Calculations on the Co-Al compound CoAl$_2$ (space group I4/mmm) with r2SCAN meta-GGA (remark: doubtful: a missing or small moment may come from starting with too little spin, or none) yield a DOS within ~0.2 eV of E$_F$ of 0.517 states/eV per atom and a Fermi-surface average of v$_F$ of 3.015 10⁵ m/s.
With DFT (PBEsol), we obtain for Pd a DOS within ~0.2 eV of E$_F$ of 2.199 states/eV per atom, a Fermi-surface average of v$_F$ of 3.002 10⁵ m/s, a Hill shear modulus of 54.05 GPa, a Young's modulus (Voigt–Reuss–Hill average) of 149.1 GPa, an elastic modulus C$_{11}$ of 247.2 GPa and an elastic modulus C$_{12}$ of 184.2 GPa. Experimentally, Pd (Fm-3m) has a shear modulus of 43 GPa (polycrystal), a Young's modulus of 121 GPa (fcc, 293 K, dynamic), a C11 of 227.1 GPa (fcc, 298 K) and a C12 of 176.1 GPa (0 K, adiabatic).
Calculations on ordered Zr$_{0.5}$Ti$_{0.5}$Pd (space group P4/mmm) (-1% biaxial strain in the (001) plane) with LAK yield a DOS within ~0.2 eV of E$_F$ of 0.828 states/eV per atom, a Fermi-surface average of v$_F$ of 4.068 10⁵ m/s, an energy relative to the unstrained structure of 1.991 meV per atom and a mean in-plane stress σ$_∥$ (positive = tensile) of -1.864 GPa.
With DFT (PBEsol), we obtain for the Mn-Co-Al compound MnCoAl$_2$ (space group P4/mmm) (on the lattice of MnCoZn2) a DOS within ~0.2 eV of E$_F$ of 0.661 states/eV per atom, a Fermi-surface average of v$_F$ of 4.330 10⁵ m/s, a spin polarization P close to the Fermi level of -45.33 %, a maximum site-projected spin moment of 2.515 Bohr magnetons, a MAE per atom (> 0 for easy axis) of 0.064 meV per atom and a MAE density (easy axis if positive) of 0.839 MJ/m³.
With r2SCAN meta-GGA, we obtain for molybdenum boride (MoB$_3$) (space group R$\bar{3}$m) a DOS within ~0.2 eV of E$_F$ of 0.117 states/eV per atom.
Calculations on Sr2Ru4Si3Ge (space group Amm2) (at 2.5 GPa) with optB86b-vdW yield a DOS within ~0.2 eV of E$_F$ of 0.384 states/eV per atom.
With DFT (PBEsol), we obtain for barium bismuth arsenide (Ba$_3$BiAs$_4$) (space group Immm) (+1.5% uniaxial strain along [001]) (remark: doubtful) a DOS within ~0.2 eV of E$_F$ of 0.358 states/eV per atom.
Calculations on ruthenium nickel gallium silicide (RuNiGaSi) (space group Pmmm) with WC yield a DOS within ~0.2 eV of E$_F$ of 0.530 states/eV per atom and a Fermi-surface average of v$_F$ of 3.961 10⁵ m/s.
Calculations on strontium silver aluminum silicide (SrAgAl$_2$Si) (space group Imm2) with DFT-LDA yield a DOS within ~0.2 eV of E$_F$ of 0.225 states/eV per atom.
With MS2, we obtain for the Ta-Pb compound Ta$_2$Pb (space group I4/mmm) a DOS within ~0.2 eV of E$_F$ of 0.419 states/eV per atom and a Fermi-surface average of v$_F$ of 5.390 10⁵ m/s.
With DFT (PBEsol), we obtain for the Ti-Cu compound TiCu$_5$ (space group F$\bar{4}$3m) (+0.5% uniaxial strain along [110]) a DOS within ~0.2 eV of E$_F$ of 0.705 states/eV per atom, an energy relative to the unstrained structure of 0.183 meV per atom and a tension-positive uniaxial stress of 0.944 GPa.
With DFT (PBEsol), we obtain for the Co-Rh compound Co$_4$Rh (space group I4/m) (+2% biaxial strain in the (001) plane, other dimensions held) a DOS within ~0.2 eV of E$_F$ of 1.238 states/eV per atom, a spin polarization P close to the Fermi level of -65.39 % and a maximum site-projected spin moment of 1.791 Bohr magnetons.
With DFT-LDA, we obtain for the V-Pd compound V$_3$Pd$_2$ (space group I4/mmm) a DOS within ~0.2 eV of E$_F$ of 0.907 states/eV per atom.
Calculations on a free-standing 2D crystal of niobium tin selenide (NbSnSe$_4$) (+3% biaxial strain in its plane) with WC yield a DOS within ~0.2 eV of E$_F$ of 0.528 states/eV per atom.
Calculations on a free-standing 2D crystal of tantalum molybdenum sulfide (TaMoS$_4$) (space group Pmma) (3 layers) with HSE06+D3(BJ) yield a DOS within ~0.2 eV of E$_F$ of 0.277 states/eV per atom.
Calculations on the Ti-Mo compound TiMo$_2$ (space group I4/mmm) with DFT-LDA yield a DOS within ~0.2 eV of E$_F$ of 0.792 states/eV per atom and a Fermi-surface average of v$_F$ of 4.846 10⁵ m/s.